Simulation summary

PaCe3Rb3Te8 (space group #166) by r2SCAN+rVV10 => electron density of states mass 22 m_e, effective density of conduction states at 300 K 2.5e+21 per cm³, distance to the next conduction band of its spin 0.00 eV, distance to the conduction bottom of the other spin 0.25 eV, hole density of states mass 13 m_e, effective density of valence states at 300 K 1.1e+21 per cm³